DFT results

1. delta1-molybdenum mononitride: PET-OMAD-S (machine-learned potential) conventional cell volume 19.79 Å³, number of atoms in the cell 2
2. Mg4PdAu2 (space group R-3m): r2SCAN+SOC volume of the conventional unit cell (hexagonal axes, Z = 3) 387.8 Å³